DFT results

crystal & symmetry & method & result \\
\hline
Ca3HfLaO9Ta & P21/c & r2SCAN & unit cell volume 802.2 Å³; number of formula units Z 4 \\
AsLa2Sb & P4/mmm & r2SCAN & unit cell volume 130.4 Å³; number of formula units Z 1; volume per atom 32.61 Å³ \\
AuCd2GaS2Te2 & Cm & r²SCAN+rVV10 & unit cell volume (Z = 2) 461.8 Å³ \\
AlIn2O4 & R-3m & r2SCAN & unit cell volume (hexagonal axes) 509.0 Å³; number of atoms in the cell 42 \\